| crystal | space group | theory | result |
|---|---|---|---|
| Fe<sub>4</sub>Pd<sub>7</sub>Ga | Pmmm, no. 47 | r²SCAN | cell volume V (Z = 1) 169.3 Å³; volume per atom 14.11 Å³ |
| Mg<sub>2</sub>RhAl<sub>3</sub> | P6<sub>3</sub>/mmc, no. 194 | r2SCAN+SOC | cell volume V 200.1 Å³; number of formula units Z 2 |
| CrWN<sub>2</sub> | Cm, no. 8 | PBEsol | cell volume V (8 atoms) 74.62 Å³; volume per atom 9.327 Å³ |
| In<sub>2</sub>AlB<sub>3</sub>As<sub>6</sub> | P-6, no. 174 | rev-vdW-DF2 | cell volume V 276.0 Å³; number of formula units Z 1 |
| chalcopyrite CdSiSb<sub>2</sub> | - | PBEsol | cell volume V 475.9 Å³; number of atoms in the cell 16 |
| Ba<sub>2</sub>Mn<sub>2</sub>Fe<sub>7</sub>AlO<sub>16</sub> | P2, no. 3 | r2SCAN+U | cell volume V 721.3 Å³; number of atoms in the cell 56 |
| MgCdSnS<sub>3</sub> | P3m1, no. 156 | PBEsol | cell volume V 121.9 Å³; number of formula units Z 1 |
| NbRu<sub>2</sub>Al | P4/mmm, no. 123 | PBEsol | cell volume V (4 atoms) 57.45 Å³ |
| MgZn<sub>4</sub>SSe<sub>4</sub> | I-4m2, no. 119 | LDA | cell volume V 446.1 Å³; number of formula units Z 2 |
| Zr2InAl | P4/mmm | r²SCAN | cell volume V 82.28 Å³; number of formula units Z 1 |
| inverse spinel copper(II) ferrite | Imma, no. 74 | r2SCAN+D4 | cell volume V (28 atoms) 294.0 Å³ |
| ordered Sn<sub>0.5</sub>Ge<sub>0.5</sub>O<sub>2</sub> | Cmmm, no. 65 | SevenNet-0 (machine-learned potential) | cell volume V (12 atoms) 133.8 Å³; volume per atom 11.15 Å³ |